Calculated properties

Q: What does PBEsol+SOC give for USnS (#129)?
A: The total magnetic moment per atom is 0.58 μB per atom.

Q: What does HSE06 with spin–orbit coupling give for B2 TiOs (#221)?
A: The Seebeck coefficient at zero doping and 300 K with 1/τ(E) ∝ DOS(E) is -1 μV/K, the Seebeck coefficient at zero doping and 600 K with 1/τ(E) ∝ DOS(E) is -2 μV/K and the Seebeck coefficient at zero doping and 900 K with 1/τ(E) ∝ DOS(E) is -1 μV/K.